DFT results

When SrAg3Ga [#107] is calculated with DFT-PBEsol, the lowest optical phonon at the zone centre (negative if imaginary) is 11.94 cm⁻¹.
When V2MoCu [#225] is calculated with DFT (r2SCAN), the lowest optical phonon at the zone centre (negative if imaginary) is 185.9 cm⁻¹, the electron-phonon coupling constant λ is 0.740 and the electrons' mean free path at 300 K is 1.614 nm.
When Mg2Sc2Ni [#139] (+1% biaxial strain in the (001) plane) is calculated with hybrid DFT (HSE06), the lowest optical phonon at the zone centre (negative if imaginary) is 105.9 cm⁻¹.
We ran DFT-PBEsol on RbAg3Se2 [#164] and found that its lowest optical phonon at the zone centre (negative if imaginary) is 46.49 cm⁻¹, its mean electronic relative permittivity is 5.629, its mean lattice thermal conductivity at 300 K is 0.611 W/(m K), its lattice thermal conductivity across the c axis at 300 K is 0.788 W/(m K), its lattice thermal conductivity along the c axis at 300 K is 0.256 W/(m K) and its mean lattice thermal conductivity at 300 K with a single isotope of each element is 0.612 W/(m K).
We ran DFT-PBEsol on MgFePt2 [#123] (-0.5% biaxial strain in the (001) plane) and found that its lowest optical phonon at the zone centre (negative if imaginary) is 83.61 cm⁻¹.
We ran DFT (r2SCAN) on ordered Mg0.5Cd0.5O [#15] and found that its lowest optical phonon at the zone centre (negative if imaginary) is -75.81 cm⁻¹.
When InGa5PBi5 [#156] is calculated with PET-MAD-S 1.6 (machine-learned potential), the lowest optical phonon at the zone centre (negative if imaginary) is 21.12 cm⁻¹.
When Cs2TlVSe4 [#121] (-2.25% uniaxial strain along [110]) is calculated with hybrid DFT (HSE06), the lowest optical phonon at the zone centre (negative if imaginary) is 29.30 cm⁻¹.
We ran DFT (r2SCAN) on AlNb2Mo3 [Cmmm] and found that its lowest optical phonon at the zone centre (negative if imaginary) is 120.9 cm⁻¹.
We ran DFT-PBEsol on Ba2IrZnO6 [#225] (+2% biaxial strain in the (001) plane, other dimensions held) (remark: not the ground state) and found that its lowest optical phonon at the zone centre (negative if imaginary) is 79.24 cm⁻¹.
We ran DFT-PBEsol on CdHg2ZnTeS3 [#38] and found that its lowest optical phonon at the zone centre (negative if imaginary) is 23.93 cm⁻¹.
We ran DFT-PBEsol on Ba2CaS3 [#71] (on the lattice of Ba2SrS3) and found that its lowest optical phonon at the zone centre (negative if imaginary) is 45.70 cm⁻¹, its mean electronic relative permittivity is 4.987 and its long-wavelength refractive index (mean over directions) is 2.233.
We ran rVV10 on MgY2Se4 [#166] and found that its lowest optical phonon at the zone centre (negative if imaginary) is 19.59 cm⁻¹.
When Sc4AgZn [P4/mmm] is calculated with MACE-MPA-0 (machine-learned potential), the lowest optical phonon at the zone centre (negative if imaginary) is 68.72 cm⁻¹.
When Al4N3P [#121] is calculated with DFT-PBEsol, the lowest optical phonon at the zone centre (negative if imaginary) is 230.4 cm⁻¹.
When BaIrRhO6 [P312] (+0.5% uniaxial strain along [0001]) is calculated with DFT (r2SCAN), the lowest optical phonon at the zone centre (negative if imaginary) is 83.34 cm⁻¹.